Computed values

When Ir2HfAl (P4/mmm) is calculated with r2SCAN, the absolute value of the nuclear quadrupole coupling constant of aluminum is 1.20 MHz and the highest nuclear quadrupole resonance frequency of aluminum is 0.359 MHz. We ran r2SCAN on Sc3MgO (Cmcm) and found that its absolute value of the nuclear quadrupole coupling constant of oxygen is 0.428 MHz and its highest nuclear quadrupole resonance frequency of oxygen is 0.117 MHz. When CsLaSeS (R3m, no. 160) is calculated with r2SCAN+rVV10, the absolute value of the nuclear quadrupole coupling constant of sulfur is 0.196 MHz and the highest nuclear quadrupole resonance frequency of sulfur is 0.098 MHz. We ran r2SCAN on SrMg2ZnSi (I4mm) and found that its absolute value of the nuclear quadrupole coupling constant of magnesium is 4.28 MHz, its highest nuclear quadrupole resonance frequency of magnesium is 1.22 MHz, its main component V_zz of the EFG tensor at Zn is -5.25 ×10²¹ V/m², its EFG asymmetry parameter η at the Zn site is 0.00, its absolute value of the nuclear quadrupole coupling constant of zinc is 15.5 MHz and its highest nuclear quadrupole resonance frequency of zinc is 4.65 MHz.